First-principles data

| formula | symmetry | case | method | remark | specific surface energy [J/m2] |
|---|---|---|---|---|---|
| CsHgGaTe3 | C2/c | (110) surface | DFT (r2SCAN) | - | 0.20 |
| (11-20) WMg3O6 surface | R-3 | - | DFT (r2SCAN) | - | 1.13 |
| (01-2) C16H20Cl2FeMnN6O2 surface | P-1 | terminated by HN over a half layer of H, CH and C3H | r2SCAN+rVV10 | - | 0.24 |
| (001) Ta2Te surface | P4/nmm | - | vdW-DF-cx | - | 0.28 |
| (011) AlY2Si2 surface | Immm | terminated by YSi over Al | DFT (r2SCAN) | - | 1.22 |
| Bi3GaTa12O36 | Cm | (100) surface | DFT (r2SCAN) | - | 0.70 |
| (201) ordered BiSbTe0.5Se2.5 surface | P2_1/m | - | r2SCAN+rVV10 | - | 0.30 |
| (10-10) Co3Si2 surface | P-3m1 | t_film = 9.7 Å | hybrid DFT (HSE06) | doubtful: it includes the strain energy of another functional's geometry | 3.25 |